Simulation summary

Formula & Space group & Case & Functional & Remark & Result \\
\hline
PdAgNi$_{8}$La$_{4}$Sb$_{6}$ & I$\bar{4}$2m, #121 & - & BEEF-vdW & doubtful: it includes the strain energy of another functional's geometry & ΔE$_{f}$ -0.64 eV/atom \\
CsSb(PO4)2 & P-3 & at 300 K & r2SCAN & - & intragranular κ$_{lat}$ along the a axis (grain size 100 nm) 2.5 W m⁻¹ K⁻¹; lattice thermal conductivity along the b axis within a single 100 nm grain 2.5 W m⁻¹ K⁻¹; phonon thermal conductivity in the c direction inside one 100 nm grain 0.73 W m⁻¹ K⁻¹ \\
MnTi2O5 & Cmcm & - & HSE06 & - & calculated direct band gap 2.97 eV; ρ$_{calc}$ 4.09 g/cc; decomposition energy ΔE$_{d}$ (compound minus competing phases) 9 meV/atom \\
barium platinum oxide (Ba$_{3}$PtO$_{5}$) & P4/mbm, #127 & - & r2SCAN & - & ΔE$_{f}$ -2.17 eV/atom \\
Bi$_{2}$Rb$_{3}$SbTe$_{6}$ & C2/m, #12 & - & r2SCAN+rVV10 & - & volume per atom 37.8 A^3/atom \\
LiFeBr2I2 & C2 & - & r2SCAN & doubtful & hole effective mass m$_{h}$* harmonically averaged over directions 1.982 m_0 \\
Na$_{2}$HPS$_{4}$ & Cm, #8 & - & PBEsol & - & hole effective mass m$_{h}$* harmonically averaged over directions 1.583 m_0; modulus of rigidity (Hill average) 5.25 GPa; Young's modulus (Voigt–Reuss–Hill average) 13.91 GPa; highest Γ-point phonon frequency of the simulation cell 2282 cm^-1; ν$_{VRH}$ 0.324; aggregate compressional wave velocity V$_{P}$ 3.237 km/s \\
ε-ZnO$_{2}$H$_{2}$ & - & - & r2SCAN & - & total (electronic + ionic) dielectric constant 5.2 \\
RbOH & Cmc2$_{1}$, #36 & - & r2SCAN & - & m$_{e}$*[100] 0.41 m_0; conduction-band effective mass along b 0.42 m_0; electron effective mass m$_{e}$* along the c direction 0.42 m_0 \\
ScCoBC & Pmm2 & 2 + 2 superlattice & HISS & - & DOS near E$_{F}$ (about ±0.4 eV) 0.283 states/eV per atom \\
monazite-type LaAsO$_{4}$ & - & - & HSE06 & - & ε$_{∞}$ 3.40; refractive index n 1.84; birefringence Δn 0.055; reflectivity below the band gap 0.088; electronic polarizability 8.86 Å³ per formula unit \\
Nb2Co2GaSb & I-42d & - & r2SCAN + spin-orbit coupling & The undoped crystal's own electrons and holes change the coefficient by 10 μV/K or more up to 10¹⁹ per cm³ at 900 K, and the second set's often at heavier doping and lower temperature too. Those values hang on the gap, and on giving electrons and holes the same relaxation time. HSE06 gives these bands a gap of 1.22 eV & Seebeck coefficient S (undoped, DOS scattering, 600 K) 156 μV/K; Seebeck coefficient S (undoped, DOS scattering, 900 K) 37 μV/K \\
CuSBr & P$\bar{3}$m1, #164 & - & r2SCAN+rVV10 & - & real part of the dielectric constant at a wavelength of 633 nm -1.8; Im(ε) at 633 nm 0.91 \\
YLaPTe & R3m, #160 & - & r2SCAN+rVV10 & - & ΔE$_{f}$ -1.79 eV/atom \\
Zr-Pb compound Zr$_{5}$Pb$_{3}$ & P6$_{3}$/mcm, #193 & - & r2SCAN & - & 450 nm reflectance 43 %; 550 nm reflectance 52 %; 633 nm reflectance 53 %; 650 nm reflectance 54 % \\
copper mercury aluminum selenide (CuHg$_{2}$AlSe$_{4}$) & I$\bar{4}$, #82 & vacancy on the Hg sublattice, site 2c at 0 0.5 0.25, in the growth that favours it most & r2SCAN+rVV10 with HSE06 band edges & - & E$_{form}$ at the VBM (q = +2) 2.27 eV; E$_{form}$ at the VBM (q = 0) 1.75 eV; E$_{form}$ at the VBM (q = -1) 1.77 eV; E$_{form}$ at the VBM (q = -2) 1.86 eV \\
ScYO$_{2}$Se & P2$_{1}$/m, #11 & Se-on-O antisite defect, site 2e at 0.97 0.25 0.1 & HSE06 & - & ε(+2/0) − E$_{v}$ 1.43 eV; E$_{c}$ − ε(+2/0) 1.82 eV \\
BaSbO$_{4}$B & Pnma, #62 & conduction-band electrons & r2SCAN + spin-orbit coupling & - & absolute Seebeck coefficient S(T = 300 K) at doping level N = 1e+18 cm⁻³ -547 μV/K; absolute Seebeck coefficient S(T = 300 K) at doping level N = 1e+19 cm⁻³ -350 μV/K; absolute Seebeck coefficient S(T = 300 K) at doping level N = 1e+20 cm⁻³ -166 μV/K; absolute Seebeck coefficient S(T = 300 K) at doping level N = 1e+21 cm⁻³ -69 μV/K \\
Mo3Pb & Pm-3n & - & PBEsol & - & bulk modulus B$_{0}$ 222 GPa \\
Sr2FeF6 & P21/c & - & r2SCAN+U & - & electron occupation of the 3d subshell per iron atom 6.2; occupied Fe 3d band center relative to the valence band maximum -3.28 eV; electron occupation of the 2p subshell per fluorine atom 5.8; occupied F 2p band center relative to the valence band maximum -4.75 eV \\
Hf$_{3}$PAs & Cmcm, #63 & - & SevenNet-l3i5 (machine-learned potential) & doubtful: it relaxed to a cell whose proportions differ from the given one's by over 8% & bulk modulus B$_{0}$ 117 GPa \\
AgGe$_{2}$SbTe$_{4}$ & Fmm2, #42 & - & r2SCAN+rVV10 & - & silver 4d density of states at the Fermi energy per eV per silver atom 0.004; germanium 4s density of states at the Fermi energy per eV per germanium atom 0.001; germanium 4p density of states at the Fermi energy per eV per germanium atom 0.002; antimony 5s density of states at the Fermi energy per eV per antimony atom 0.004; antimony 5p density of states at the Fermi energy per eV per antimony atom 0.009; tellurium 5s density of states at the Fermi energy per eV per tellurium atom 0.00 \\
yttrium aluminum chromium fluoride (Y$_{2}$AlCr$_{2}$F$_{15}$) & Pba2, #32 & - & r2SCAN & - & ρ$_{calc}$ 3.13 g/cc; decomposition energy ΔE$_{d}$ (compound minus competing phases) 56 meV/atom; energy of cohesion 5.35 eV/atom \\
GaAsO$_{4}$(001) slab & P2$_{1}$/c, #14 & - & r2SCAN & - & γ$_{surf}$ 0.94 J/m^2 \\